DFT results

r2SCAN+rVV10 gives LaHoH2I4 in P-6m2 an electron effective mass m* of 2.20 m_e.

r2SCAN+rVV10 gives cubic SrLa2Se4 in Fd-3m an electron effective mass m* of 0.66 m_e.

DFT-r2SCAN predicts that cubic RbSrIrH6 in F-43m has an electron effective mass m* of 0.67 m_e.

r2SCAN+rVV10 predicts that orthorhombic CsRbLi4Sb2 in Pmm2 has an electron effective mass m* of 0.30 m_e.

r2SCAN+rVV10 gives monoclinic NaLi2ScBr6 in C2 an electron effective mass m* of 5.20 m_e.

r2SCAN+rVV10 predicts that monoclinic TlNdBr4 in C2/c has an electron effective mass m* of 3.30 m_e.

DFT-r2SCAN predicts that orthorhombic AcMgON in Pca2_1 has an electron effective mass m* of 0.86 m_e.

DFT-r2SCAN gives trigonal BaGaAs in P3m1 an electron effective mass m* of 0.33 m_e.